Computed values

## monoclinic HfTi₂Ni₄As₄ in No. 6
HSE06+SOC results
intrinsic thermopower along the third most conductive direction at room temperature: -16 uV/K
intrinsic thermopower along the third most conductive direction at 600 K: -31 uV/K
intrinsic thermopower along the third most conductive direction at 900 K: -37 uV/K

## tetragonal Ti₄CrAu₃ in No. 123
r2SCAN results
ω_p: 3.86 eV
r.m.s. Fermi speed: 3.79 ×10⁵ m/s
ρλ: 13.5 ×10⁻¹⁶ Ω m²
ω_p,min: 1.56 eV
largest intraband plasma frequency: 4.60 eV
ρλ product along the best axis: 9.62 ×10⁻¹⁶ Ω m²